Computed values

K4HgAsP (space group R3m); DFT (r2SCAN); unit-cell volume (hexagonal axes): 775.8 Å³; number of formula units Z: 3